Calculated properties

## rhombohedral BaGe2O6Zn (R-3)
PBEsol+D3(BJ)+U results
unit cell volume (hexagonal axes): 409.2 Å³
number of atoms in the cell: 30

## RuRhNi2 (P3m1)
PET-OMat-S (machine-learned potential) results
unit cell volume (Z = 1): 50.35 Å³

## tetragonal AgAlSe4Zn2 (I-42m)
HSE06 results
unit cell volume (Z = 2): 383.2 Å³

## trigonal Ag2KNaSe2 (P-3m1)
PBEsol results
unit cell volume: 144.2 Å³
number of formula units Z: 1

## Pb2ZrTiO6 (P4/mmm)
LDA results
unit cell volume (10 atoms): 128.3 Å³
volume per atom: 12.83 Å³

## AgIr3O8 (Cmmm)
r²SCAN results
unit cell volume: 265.2 Å³
number of formula units Z: 2

## YCoIrSi2 (I-4m2)
r²SCAN results
unit cell volume (Z = 2): 155.0 Å³

## CsTaB2O6 (Pmn21)
r²SCAN results
unit cell volume: 292.4 Å³
number of formula units Z: 2

## Zn2SSe (P3m1)
LDA+U results
unit cell volume: 81.10 Å³
number of formula units Z: 1

## monoclinic AlAsGa3PSb2 (Pm)
HSE06 results
unit cell volume: 200.5 Å³
number of formula units Z: 1

## hexagonal Co2Ru3Ta (P-6m2)
rMS-RPBEl results
unit cell volume (6 atoms): 80.18 Å³

## MnFeGe2 (C2/m)
r²SCAN results
unit cell volume: 234.6 Å³
number of atoms in the cell: 16